Within r2SCAN+rVV10, tetragonal AgHgZnGaSe4 (I-4) is found to have a bulk modulus of 61 GPa.

Within r2SCAN+U+rVV10, MgNi4O8 (R-3m) is found to have a bulk modulus of 122 GPa.

Within r2SCAN+rVV10, W2SiSe4S2 (P-3m1) is found to have a bulk modulus of 50 GPa.

Within r2SCAN+rVV10, tetragonal BaSrRu2Si2 (P4mm) is found to have a bulk modulus of 27 GPa.